DFT results

formula  space group  case  functional  result
PNO  Cc, No. 9  +3% biaxial strain in (001), no Poisson relaxation  HSE06  calculated minimum vertical band gap 6.852 eV; strain-induced change in total energy 6.692 meV per atom; average in-plane normal stress (+ tensile, − compressive) 3.057 GPa
Mg2Ga2Se5  P-3m1  on the lattice of Mg2Al2Se5  LDA  calculated minimum vertical band gap 0.338 eV